{"compound": "SnSi2O6", "space_group": "C222", "method": "DFT (LDA)", "cell volume [Å³]": 282.8, "number of formula units Z": 2, "volume per atom [Å³]": 15.71}
{"compound": "NaAuTe", "space_group": "F-43m", "method": "DFT-r2SCAN", "cell volume V (12 atoms) [Å³]": 297.8, "volume per atom [Å³]": 24.82}
{"compound": "BaLi2GeS4", "space_group": "I-42m", "method": "DFT-HSE06", "unit cell volume [Å³]": 359.5, "number of formula units Z": 2, "volume per atom [Å³]": 22.47}
{"compound": "YScNb2O8", "space_group": "P2", "method": "MACE-MPA-0+D3(BJ) (machine-learned potential)", "unit-cell volume (12 atoms) [Å³]": 146.6, "volume per atom [Å³]": 12.21}
{"compound": "ZrTaN", "space_group": "P4/nmm", "method": "DFT-r2SCAN", "unit cell volume [Å³]": 86.76, "number of atoms in the cell": 6}
{"compound": "NaCl-type ScP", "method": "PET-OMat-S (machine-learned potential)", "unit cell volume (Z = 4) [Å³]": 150.6}
{"compound": "C30H38O6", "space_group": "P-1", "method": "r²SCAN+rVV10", "conventional cell volume [Å³]": 638.6, "number of atoms in the cell": 74}
{"compound": "L21 Ru2VGe", "method": "PET-OMat (a learned potential that was trained on PBE), at its own relaxed structure and not DFT's", "conventional cell volume (16 atoms) [Å³]": 218.9, "volume per atom [Å³]": 13.68}
{"compound": "Ti2ON", "space_group": "P4/mmm", "method": "DFT-PBE", "unit cell volume (Z = 1) [Å³]": 38.72}
{"compound": "In3Te2Se2", "space_group": "C2/m", "method": "DFT-PBEsol", "unit cell volume [Å³]": 382.9, "number of formula units Z": 2}
{"compound": "Sc2GeSb2Te7", "space_group": "P-3m1", "method": "DFT (LDA)", "conventional cell volume (Z = 1) [Å³]": 342.7}
{"compound": "WCoAl10", "space_group": "R-3", "method": "EAM (force field)", "volume of the conventional unit cell (hexagonal axes) [Å³]": 587.4, "number of atoms in the cell": 36}